Simulation summary

## ordered Sn0.4Si0.1Ge0.5 (Imm2)
DFT (r2SCAN) results
N(E) within ~0.2 eV of EF: 0.048 states/eV per atom

## La3AuN3 (P4/mmm), +2.25% uniaxial strain along [100]
hybrid DFT (HSE06) results
N(E) within ~0.2 eV of EF: 0.223 states/eV per atom
E_strained − E_unstrained: 4.566 meV/atom
uniaxial stress (+ tensile, − compressive): 3.606 GPa

## AlW (P4/nmm), cell parameters taken from WSi
DFT (LDA) results
N(E) within ~0.2 eV of EF: 0.488 states/eV per atom
mean magnitude of the group velocity on the Fermi surface: 4.545 10⁵ m/s

## MnCo5Ga4 (P4/mmm)
DFT (r2SCAN) results
remark: doubtful: the cell isn't fully relaxed
N(E) within ~0.2 eV of EF: 0.355 states/eV per atom
near-EF spin polarization: 12.45 %
Hill shear modulus: 91.29 GPa
Young's modulus E in the Hill approximation: 234.1 GPa
elastic modulus C11: 238.2 GPa
elastic modulus C12: 148.4 GPa